compound, symmetry, method, ΔEf [eV per atom]
Mn3TeO6, R-3, r2SCAN+rVV10, -1.7
PrIrAl4Si2, No. 123, GGA-PBE, -0.6
SbGaP2, No. 160, GGA-PBEsol, 0.1
YTiSi, No. 129, r²SCAN, -0.7
Li2CrN2, P42/nmc, r²SCAN, -0.6
OsSiTe, No. 10, r²SCAN, 0.2
RbLaAu2Hg2, No. 164, r²SCAN, -0.5
InAlSiS4, No. 43, r²SCAN, -0.9